Simulation summary

Calculations on CaYScTe2Se2 in P2/m with RPBE yield a volume of the conventional unit cell (7 atoms) of 218.7 Å³ and a volume per atom of 31.24 Å³.
Calculations on NaMg4AlP4 in P-3m1 with LAK yield a unit cell volume (Z = 4) of 802.8 Å³ and a volume per atom of 20.07 Å³.
With DFT (LDA), we obtain for Ca6BiSbN2 in Fm-3m a cell volume V (Z = 4) of 875.5 Å³ and a volume per atom of 21.89 Å³.
With r²SCAN+D4, we obtain for Mg3Zn2CdSe6 in P31m a volume of the conventional unit cell (Z = 1) of 302.2 Å³ and a volume per atom of 25.18 Å³.